HSE predicts that Rb2RhBr2F4 (space group I4/mmm) has a computed direct band gap of 1.80 eV.